Calculated properties

Compound; Space group; Method; Result
Na3BaSr2Bi3; Amm2, orthorhombic; r²SCAN+rVV10; "unit cell volume (18 atoms) 614.0 Å³; volume per atom 34.11 Å³"
BaAu2SiTe3Se; Cm, monoclinic; rev-vdW-DF2; unit cell volume (Z = 2) 481.6 Å³
HfZrCuAl; F-43m; GGA-PBE; "unit cell volume 294.3 Å³; number of formula units Z 4"
BClBrI; P21/m, monoclinic; rev-vdW-DF2; unit cell volume (8 atoms) 254.7 Å³